Within DFT (r2SCAN), Ca₃Co(CN)₃ in P6₃/m (at 300 K) is found to have a 90% thermal conductivity accumulation frequency of 181 cm-1.
Within DFT (r2SCAN), MgGeP2 in I-42d (at 600 K) is found to have a 50% thermal conductivity accumulation frequency of 62 cm-1 and a 90% thermal conductivity accumulation frequency of 148 cm-1.
Ba2LaMnSe5 in Cmc21 (at 300 K) was studied in r2SCAN+rVV10, where its 50% thermal conductivity accumulation frequency equals 35 cm-1 and its 90% thermal conductivity accumulation frequency equals 79 cm-1.
Within DFT (r2SCAN), NaCe₃GeS₇ in P6₃ (at 600 K) is found to have a 50% thermal conductivity accumulation frequency of 37 cm-1 and a 90% thermal conductivity accumulation frequency of 90 cm-1.
Cu₂ZnGeSe₂S₂ in Fmm2 (at 600 K) was studied in DFT (r2SCAN), where its 50% thermal conductivity accumulation frequency equals 35 cm-1 and its 90% thermal conductivity accumulation frequency equals 80 cm-1.
Within DFT (r2SCAN), Sr6AlIr2O12 in C2/m (at 300 K) is found to have a 50% thermal conductivity accumulation frequency of 60 cm-1 and a 90% thermal conductivity accumulation frequency of 152 cm-1.
Within DFT (r2SCAN), pyrochlore samarium stannate (at 300 K) is found to have a 50% thermal conductivity accumulation frequency of 51 cm-1 and a 90% thermal conductivity accumulation frequency of 172 cm-1.
distorted infinite-layer CaFeO₂ (at 300 K) was studied in r2SCAN+U, where its 50% thermal conductivity accumulation frequency equals 77 cm-1 and its 90% thermal conductivity accumulation frequency equals 247 cm-1.
Within DFT (r2SCAN), SrV2O6 in Pnma (at 300 K) is found to have a 50% thermal conductivity accumulation frequency of 72 cm-1 and a 90% thermal conductivity accumulation frequency of 380 cm-1.
Within r2SCAN+rVV10, ordered Mg₀.₂₅Cd₀.₇₅S in P4̄3m (at 300 K) is found to have a 50% thermal conductivity accumulation frequency of 33 cm-1 and a 90% thermal conductivity accumulation frequency of 67 cm-1.
ordered Mg₂Sn₀.₅Si₀.₅ in R3̄m (at 300 K) was studied in DFT (r2SCAN), where its 50% thermal conductivity accumulation frequency equals 62 cm-1 and its 90% thermal conductivity accumulation frequency equals 200 cm-1.
Within DFT (r2SCAN), Ba2IrO4 in I41/acd (at 300 K) is found to have a 50% thermal conductivity accumulation frequency of 61 cm-1 and a 90% thermal conductivity accumulation frequency of 240 cm-1.